* FeCo3Ge [Cmcm]: r2SCAN+rVV10 net moment m per formula unit 7.57 μB
* orthorhombic perovskite CsEuBr₃: GGA-PBE total spin moment 7.0 μB/formula unit
* CoPd₂Pt₂Ni₄ [Imm2, no. 44]: GGA-PBEsol (remark: another spin order may be lower) magnetic moment 6.26 μB/formula unit
* Cs2Ta2Te3S3 [Cm]: r2SCAN+rVV10 total spin moment 0.00 μB per formula unit
* Co₃Ga₂B₂ [Cmmm, no. 65]: r2SCAN meta-GGA magnetic moment 2.33 μB/formula unit
* Mg2ZnO3 [Immm]: r2SCAN meta-GGA total spin moment 0.00 μB/formula unit
* PdRuF₆ [P3, no. 143]: optPBE-vdW (remark: doubtful: a missing or small moment may come from starting with too little spin, or none; another spin order may be lower) magnetic moment 1.41 μB per formula unit
* V₂Ru [I4/mmm, no. 139]: r2SCAN+rVV10 total spin moment per formula unit 0.00 μB
* Tb₆ScMg₂₂ [Fm-3m, no. 225]: r2SCAN meta-GGA (remark: 4f moments left out) magnetic moment per formula unit 0.00 μB
* AuGe₂SiAs₃ [R3m, no. 160]: r2SCAN+rVV10 magnetic moment 0.00 μB per formula unit
* Nb₂AsS₂ [R3m, no. 160]: r2SCAN meta-GGA net magnetic moment 0.00 μB/formula unit
* Mn₇FeCo₁₆Si₈ [Fm-3m, no. 225]: r2SCAN meta-GGA magnetic moment 41.00 μB per formula unit
* Fe₁₃Pb₂ [P-1, no. 2]: r2SCAN meta-GGA magnetic moment 34.92 μB per formula unit
* FeZn₅ [Cm, no. 8]: r2SCAN meta-GGA total spin moment 2.33 μB/formula unit
* C₁₄H₂₆NiO₆ [P-1, no. 2]: r2SCAN meta-GGA total spin moment 2.00 μB/formula unit
* AsSeS [C2/m, no. 12]: r2SCAN+D4 total spin moment per formula unit 0.00 μB